Computed values

Within DFT (PBEsol), BaSr2Ag3O6 (space group C2/m) is found to have a unit cell volume (24 atoms) of 362.8 Å³ and a volume per atom of 15.12 Å³.

Within r2SCAN+rVV10, IrSI (space group Pnma) is found to have a unit cell volume of 288.4 Å³ and a number of formula units Z of 4.

Within DFT (PBEsol), LaY3Hf4O14 (space group R-3m) is found to have a unit cell volume (hexagonal axes, 66 atoms) of 859.6 Å³.

Within DFT (PBE), SnHfGe2 (space group R3m) is found to have a unit cell volume (hexagonal axes, Z = 3) of 355.4 Å³ and a volume per atom of 29.62 Å³.

Within PET-OMat-S (machine-learned potential), CaY2Ag6 (space group P6/mmm) is found to have a unit cell volume of 205.2 Å³, a number of formula units Z of 1 and a volume per atom of 22.79 Å³.

Within r2SCAN meta-GGA, MgTi (space group Cmme) is found to have a unit cell volume (Z = 4) of 155.5 Å³.

Within MACE-MPA-0 (machine-learned potential), K6Bi2SC4O16 (space group Fd-3) is found to have a unit cell volume (Z = 8) of 3871 Å³ and a volume per atom of 16.69 Å³.

Within r2SCAN+D3(BJ), NbW3S2Se6 (space group P3m1) is found to have a unit cell volume (12 atoms) of 242.2 Å³.

Within r2SCAN+rVV10, Cu2CrS4 (space group P-42m) is found to have a unit cell volume (7 atoms) of 139.0 Å³.

Within MACE-MPA-0 (machine-learned potential), AlB2-type ZrB2 (space group P6/mmm) is found to have a unit cell volume of 31.32 Å³, a number of atoms in the cell of 3 and a volume per atom of 10.44 Å³.

LaCo2AsN (space group Cmcm) was studied in MACE-MPA-0 (machine-learned potential), where its unit cell volume equals 283.9 Å³ and its number of formula units Z equals 4.

Within vdW-DF-C09, BaMnCoAs2 (space group I-4m2) (remark: doubtful) is found to have a unit cell volume (10 atoms) of 196.5 Å³.

Within r2SCAN meta-GGA, Nb5Si3 (space group P63/mcm) is found to have a unit cell volume of 259.7 Å³ and a number of atoms in the cell of 16.

Y3Ni4In7 (space group C2/m) was studied in r2SCAN meta-GGA, where its unit cell volume equals 563.9 Å³ and its number of atoms in the cell equals 28.

PdCu (space group Pmmn) was studied in MACE-MPA-0 (machine-learned potential), where its unit cell volume (4 atoms) equals 55.32 Å³.

Ta2InC (space group R3m) was studied in PET-OMAD-S (machine-learned potential), where its unit cell volume (hexagonal axes) equals 182.9 Å³ and its number of atoms in the cell equals 12.